DFT results

Within r2SCAN, Sc4HfPt5 (P4/mmm) is found to have a Sc 3d projected DOS at the Fermi level (states/eV per Sc atom) of 0.62, a Hf 5d projected DOS at the Fermi level (states/eV per Hf atom) of 0.89 and a Pt 5d projected DOS at the Fermi level (states/eV per Pt atom) of 0.27.

Within r2SCAN, Mn3Fe5 (Pmm2) is found to have a Mn 3d projected DOS at the Fermi level (states/eV per Mn atom) of 0.54 and a Fe 3d projected DOS at the Fermi level (states/eV per Fe atom) of 0.75.

Hf5TaN6 (C2/m) was studied in r2SCAN, where its Hf 5d projected DOS at the Fermi level (states/eV per Hf atom) equals 0.44, its Ta 5d projected DOS at the Fermi level (states/eV per Ta atom) equals 0.70 and its N 2p projected DOS at the Fermi level (states/eV per N atom) equals 0.11.

Ca5Sn3O (I4/mcm) was studied in r2SCAN, where its Ca 3d projected DOS at the Fermi level (states/eV per Ca atom) equals 0.26, its Sn 5s projected DOS at the Fermi level (states/eV per Sn atom) equals 0.005, its Sn 5p projected DOS at the Fermi level (states/eV per Sn atom) equals 0.83 and its O 2p projected DOS at the Fermi level (states/eV per O atom) equals 0.017.

BiScSe (P4/nmm) was studied in r2SCAN+rVV10, where its Bi 6s projected DOS at the Fermi level (states/eV per Bi atom) equals 0.031, its Bi 6p projected DOS at the Fermi level (states/eV per Bi atom) equals 0.32, its Sc 3d projected DOS at the Fermi level (states/eV per Sc atom) equals 0.90 and its Se 4p projected DOS at the Fermi level (states/eV per Se atom) equals 0.074.

Within r2SCAN, Pt8In2As (P4/mmm) is found to have a Pt 5d projected DOS at the Fermi level (states/eV per Pt atom) of 0.58, an In 5s projected DOS at the Fermi level (states/eV per In atom) of 0.11, an In 5p projected DOS at the Fermi level (states/eV per In atom) of 0.073, an As 4s projected DOS at the Fermi level (states/eV per As atom) of 0.009 and an As 4p projected DOS at the Fermi level (states/eV per As atom) of 0.17.

Pd4CuGa (Cmmm) was studied in r2SCAN, where its Pd 4d projected DOS at the Fermi level (states/eV per Pd atom) equals 0.27, its Cu 3d projected DOS at the Fermi level (states/eV per Cu atom) equals 0.15, its Ga 4s projected DOS at the Fermi level (states/eV per Ga atom) equals 0.10 and its Ga 4p projected DOS at the Fermi level (states/eV per Ga atom) equals 0.23.

Within r2SCAN, V2PdPt9 (P4/mmm) is found to have a V 3d projected DOS at the Fermi level (states/eV per V atom) of 1.19, a Pd 4d projected DOS at the Fermi level (states/eV per Pd atom) of 0.67 and a Pt 5d projected DOS at the Fermi level (states/eV per Pt atom) of 0.84.

Within r2SCAN, NiPtAg2 (P4mm) is found to have a Ni 3d projected DOS at the Fermi level (states/eV per Ni atom) of 1.34, a Pt 5d projected DOS at the Fermi level (states/eV per Pt atom) of 0.67 and an Ag 4d projected DOS at the Fermi level (states/eV per Ag atom) of 0.051.

erbium disilicide (ErSi2) (I4_1/amd) was studied in r2SCAN, where its Er 5d projected DOS at the Fermi level (states/eV per Er atom) equals 0.39 and its Si 3p projected DOS at the Fermi level (states/eV per Si atom) equals 0.20.

Within r2SCAN, BaAu2Al4 (Pnma) is found to have a Ba 5d projected DOS at the Fermi level (states/eV per Ba atom) of 0.42, an Au 5d projected DOS at the Fermi level (states/eV per Au atom) of 0.059 and an Al 3p projected DOS at the Fermi level (states/eV per Al atom) of 0.28.

Within r2SCAN, MnAg2Au (I4/mmm) is found to have a Mn 3d projected DOS at the Fermi level (states/eV per Mn atom) of 0.29, an Ag 4d projected DOS at the Fermi level (states/eV per Ag atom) of 0.040 and an Au 5d projected DOS at the Fermi level (states/eV per Au atom) of 0.050.

Within r2SCAN, Ca3ZnIn (Cmcm) is found to have a Ca 3d projected DOS at the Fermi level (states/eV per Ca atom) of 0.47, a Zn 3d projected DOS at the Fermi level (states/eV per Zn atom) of 0.007, an In 5s projected DOS at the Fermi level (states/eV per In atom) of 0.014 and an In 5p projected DOS at the Fermi level (states/eV per In atom) of 0.76.

Ca2NiIrZn (Imm2) was studied in r2SCAN, where its Ca 3d projected DOS at the Fermi level (states/eV per Ca atom) equals 0.19, its Ni 3d projected DOS at the Fermi level (states/eV per Ni atom) equals 0.44, its Ir 5d projected DOS at the Fermi level (states/eV per Ir atom) equals 0.40 and its Zn 3d projected DOS at the Fermi level (states/eV per Zn atom) equals 0.012.

Within r2SCAN, GdMgAu (P-62m) is found to have a Gd 5d projected DOS at the Fermi level (states/eV per Gd atom) of 1.13, a Gd 4f projected DOS at the Fermi level (states/eV per Gd atom) of 0.061 and an Au 5d projected DOS at the Fermi level (states/eV per Au atom) of 0.060.

Within r2SCAN+rVV10, AgIn3As2Te2 (P-4m2) is found to have a Te 5p projected DOS at the Fermi level (states/eV per Te atom) of 0.005.

BiSc8S4 (I4/m) was studied in r2SCAN, where its Bi 6s projected DOS at the Fermi level (states/eV per Bi atom) equals 0.014, its Bi 6p projected DOS at the Fermi level (states/eV per Bi atom) equals 0.12, its Sc 3d projected DOS at the Fermi level (states/eV per Sc atom) equals 0.66 and its S 3p projected DOS at the Fermi level (states/eV per S atom) equals 0.037.

La2Ni2Sn (C2/c) was studied in r2SCAN, where its La 5d projected DOS at the Fermi level (states/eV per La atom) equals 0.62, its La 4f projected DOS at the Fermi level (states/eV per La atom) equals 0.071, its Ni 3d projected DOS at the Fermi level (states/eV per Ni atom) equals 0.45, its Sn 5s projected DOS at the Fermi level (states/eV per Sn atom) equals 0.033 and its Sn 5p projected DOS at the Fermi level (states/eV per Sn atom) equals 0.34.

Ta5W4Ru (P4/mmm) was studied in r2SCAN, where its Ta 5d projected DOS at the Fermi level (states/eV per Ta atom) equals 0.30, its W 5d projected DOS at the Fermi level (states/eV per W atom) equals 0.50 and its Ru 4d projected DOS at the Fermi level (states/eV per Ru atom) equals 0.33.

Within r2SCAN, Ca2MnPd7P3 (I-4m2) is found to have a Ca 3d projected DOS at the Fermi level (states/eV per Ca atom) of 0.16, a Mn 3d projected DOS at the Fermi level (states/eV per Mn atom) of 0.11, a Pd 4d projected DOS at the Fermi level (states/eV per Pd atom) of 0.28 and a P 3p projected DOS at the Fermi level (states/eV per P atom) of 0.44.

Within r2SCAN+rVV10, La4Sb2AsSe (P2/m) is found to have a Se 4p projected DOS at the Fermi level (states/eV per Se atom) of 0.039.

Within r2SCAN, Y4GaCBi (Cmcm) is found to have an Y 4d projected DOS at the Fermi level (states/eV per Y atom) of 0.15, a Ga 4s projected DOS at the Fermi level (states/eV per Ga atom) of 0.006, a Ga 4p projected DOS at the Fermi level (states/eV per Ga atom) of 0.12, a C 2p projected DOS at the Fermi level (states/eV per C atom) of 0.019, a Bi 6s projected DOS at the Fermi level (states/eV per Bi atom) of 0.004 and a Bi 6p projected DOS at the Fermi level (states/eV per Bi atom) of 0.016.

Within r2SCAN, NiMo6Te8 (P1) is found to have a Ni 3d projected DOS at the Fermi level (states/eV per Ni atom) of 0.48, a Mo 4d projected DOS at the Fermi level (states/eV per Mo atom) of 0.26, a Te 5s projected DOS at the Fermi level (states/eV per Te atom) of 0.008 and a Te 5p projected DOS at the Fermi level (states/eV per Te atom) of 0.16.

V3Se4 (C2/m) was studied in r2SCAN, where its V 3d projected DOS at the Fermi level (states/eV per V atom) equals 0.19 and its Se 4p projected DOS at the Fermi level (states/eV per Se atom) equals 0.040.